First-principles data

| crystal | space group | functional | remark | result |
|---|---|---|---|---|
| C12H13CdI2N5 | P-1, triclinic | r²SCAN+rVV10 | - | volume of the conventional unit cell (66 atoms) 815.1 Å³; volume per atom 12.35 Å³ |
| trirutile-type nickel tantalate | - | DFT-PBE | - | cell volume V 208.6 Å³; number of atoms in the cell 18 |
| BeZn2CdS4 | P-42m, tetragonal | DFT-r2SCAN | - | volume of the unit cell (Z = 1) 155.8 Å³ |
| Ti2NP | R-3m, rhombohedral | PET-OMat-S (machine-learned potential) | - | volume of the conventional unit cell (hexagonal axes, Z = 3) 149.4 Å³; volume per atom 12.45 Å³ |
| La3Fe4Sn13 | Pm-3n, cubic | DFT-r2SCAN | - | unit-cell volume (40 atoms) 942.8 Å³ |
| K2ScBiTe4 | P2/m, monoclinic | DFT-HSE06 | - | unit cell volume (Z = 1) 279.3 Å³ |
| NbNi2Te3 | P21/m | r²SCAN+rVV10 | - | volume of the unit cell 273.6 Å³; number of formula units Z 2 |
| PtPd2Tl | C2/m, monoclinic | MACE-MPA-0 (machine-learned potential) | - | cell volume V (8 atoms) 139.0 Å³ |
| Co4GeSi | P-6m2, hexagonal | PET-OMat-S (machine-learned potential) | - | cell volume 66.85 Å³; number of formula units Z 1; volume per atom 11.14 Å³ |
| V3Se4 | C2/m, monoclinic | SevenNet-l3i5 (machine-learned potential) | not the ground state | unit cell volume (Z = 2) 253.6 Å³ |
| AlB4P3As2 | R3m, rhombohedral | GFN1-xTB (tight binding) | - | cell volume V (hexagonal axes, 30 atoms) 423.4 Å³; volume per atom 14.11 Å³ |
| RuRhFe2P4 | Pm | DFT-r2SCAN | - | unit-cell volume (8 atoms) 99.52 Å³ |
| HfTi5C3 | P31m, trigonal | HSEsol | - | unit-cell volume (Z = 1) 120.8 Å³ |
| monoclinic dirubidium molybdate | - | DFT-PBE | - | unit cell volume (28 atoms) 597.9 Å³; volume per atom 21.35 Å³ |
| Sr2TiSnO6 | I4/m | SevenNet-l3i5 (machine-learned potential) | - | volume of the unit cell 259.8 Å³; number of atoms in the cell 20 |
| In5GaSbAs5 | Cm, monoclinic | DFT-r2SCAN | - | cell volume V 685.1 Å³; number of formula units Z 2 |
| In4PAs3 | P3m1, trigonal | BEEF-vdW | - | cell volume (8 atoms) 234.9 Å³; volume per atom 29.36 Å³ |
| PdCuZn3 | I4mm, tetragonal | DFT-r2SCAN | - | unit-cell volume 133.7 Å³; number of atoms in the cell 10 |
| Li2FeO3 | R-3c, rhombohedral | DFT-r2SCAN | - | volume of the conventional unit cell (hexagonal axes, 36 atoms) 284.4 Å³ |
| Be4B | P4/nmm | r²SCAN+D4 | - | volume of the conventional unit cell (10 atoms) 77.80 Å³ |
| TiWIrAl | F-43m, cubic | PET-MAD-S 1.6 (machine-learned potential) | - | cell volume 238.0 Å³; number of formula units Z 4; volume per atom 14.88 Å³ |
| cubic barium metastannate | - | DFT (LDA) | doubtful: the pseudopotential, basis or grid may have caused an error | cell volume 69.19 Å³; number of atoms in the cell 5 |
| GeSi3O8 | Cmmm, orthorhombic | SevenNet-0+D3(BJ) (machine-learned potential) | - | volume of the unit cell 199.0 Å³; number of atoms in the cell 24 |
| zinc-blende boron monoarsenide | - | PBE+D4 | - | conventional cell volume (8 atoms) 108.3 Å³ |